Calculated properties

r²SCAN+U run on WMoO6 (P21) finished: total magnetization per formula unit = 0.00 μB